First-principles data

vacancy-ordered double perovskite SnCs2Br6 by DFT (PBEsol) → conventional cell volume 1262 Å³, number of atoms in the cell 36
GaAl3InCuS8 in R3m by HSE06 hybrid DFT → volume of the conventional unit cell (hexagonal axes) 782.6 Å³, number of atoms in the cell 42